r2SCAN+U run on Na3Dy4Cu24PtO32 (Cm) (remark: 4f moments left out) finished: total spin moment = 1.00 μB/formula unit
vdW-DF-cx run on MgTi2N2 (P-3m1, trigonal) finished: total spin moment = 0.00 μB/formula unit
r2SCAN run on EuAgSn3 (I4mm, tetragonal) (remark: another spin order may be lower) finished: total spin moment = 6.99 μB/formula unit
r2SCAN run on K3Y2ScS6 (C2/m, monoclinic) finished: total spin moment = 0.00 μB/formula unit
r2SCAN+SOC run on Cu2MnGa (Fm-3m) finished: total spin moment = 3.91 μB/formula unit
r2SCAN run on pyrochlore yttrium dititanate (Fd-3m, cubic) finished: total spin moment = 0.00 μB/formula unit
r2SCAN run on BaSnGe3O9 (P-6c2, hexagonal) finished: total spin moment = 0.00 μB/formula unit
r2SCAN+rVV10 run on Si4BC4P (R3m, rhombohedral) finished: total spin moment = 0.00 μB/formula unit
r2SCAN+rVV10 run on Cs2SF6 (P-3m1) finished: total spin moment = 0.00 μB/formula unit
r2SCAN+rVV10 run on Ba2CdSe3 (Pnma, orthorhombic) finished: total spin moment = 0.00 μB/formula unit
r2SCAN+SOC run on VCo2Zn (Fm-3m, cubic) (remark: other calculations of this phase find no net moment) finished: total spin moment = 1.09 μB/formula unit
PBE run on Co7GeSi (P3m1) (remark: another spin order may be lower) finished: total spin moment = 8.85 μB/formula unit
r2SCAN+rVV10 run on Sc4IrIn3 (P4/mmm, tetragonal) (remark: the magnetic order is undecided) finished: total spin moment = 1.00 μB/formula unit
r2SCAN+U run on SrCeMnCrO6 (P21, monoclinic) finished: total spin moment = 0.00 μB/formula unit
r2SCAN run on BaIr4Ge4 (I4/m, tetragonal) finished: total spin moment = 0.00 μB/formula unit
PBEsol run on Ti5Co7 (P-3m1, trigonal) (remark: other calculations of this phase find no net moment) finished: total spin moment = 1.71 μB/formula unit